{"compound": "As1 Ga4 In3 Sb6", "space_group": "Cm", "system": "neutral In antisite on the Sb site (site 3 of 6), supercell size: 42 atoms", "method": "r2SCAN", "mean outward shift of the defect site's first shell of neighbours [Å]": -0.037, "largest shift of a host atom [Å]": 0.073}